Calculated properties

Crystal & Theory & E$_{v}$(film) - E$_{v}$(substrate) [eV] & E$_{c}$(film) - E$_{c}$(substrate) [eV] \\
\hline
SrF$_{2}$(111)/Zn$_{3}$P$_{2}$(101) heterojunction, lattice match 2 & r²SCAN+rVV10 with HSE06 band edges & -5.97 & 1.93 \\